With r2SCAN+rVV10, we obtain for a-(HfO₂)₀.₅₄(ZrO₂)₀.₄₆ (remark: a learned potential made the glass) a harmonic heat capacity (100 K) of 0.134 J/(g K), a harmonic heat capacity (150 K) of 0.205 J/(g K), a harmonic heat capacity (200 K) of 0.261 J/(g K), a harmonic heat capacity (250 K) of 0.302 J/(g K), a harmonic heat capacity (300 K) of 0.333 J/(g K) and a harmonic heat capacity (400 K) of 0.371 J/(g K). Calculations on Mg0.125Zn0.875O/Cd0.1875Zn0.8125O on Cd0.1875Zn0.8125O(10−10) with HSE06 with spin–orbit coupling (remark: this method failed a lab check: barrier for holes) yield a hole barrier from the first layer into the second of -0.129 eV. Calculations on SnAl₂Sr₆ (Immm) with DFT (r2SCAN) yield a nearest neighbours (Al–Al) of 2.60 Å, a nearest neighbours (Sr–Al) of 3.33 Å and a nearest neighbours (Sr–Sn) of 3.53 Å. With r2SCAN+rVV10, we obtain for ordered MoTe₁.₅Se₀.₅ (P3m1) a shear modulus of 31.1 GPa, a Young's modulus of 74.9 GPa, a Poisson ratio of 0.21, a density of 7.44 g/cm³, a hydrostatic bulk modulus of 35.3 GPa and a universal anisotropy index of 2.2.